1. MgLa2Y (space group P4mm), +1.6% biaxial strain in the (001) plane: SCAN volume 32.7 Å³/atom
2. triclinic C₁₂H₈Br₂HgN₄ (space group P1̄): r2SCAN+rVV10 volume 13.1 Å³/atom
3. trigonal Cu₂FeIrO₄ (space group P3̄m1): r2SCAN+U volume 11.9 Å³/atom
4. monoclinic MoAu₅P₄ (space group P2₁/m): r2SCAN+rVV10 volume 18.4 Å³/atom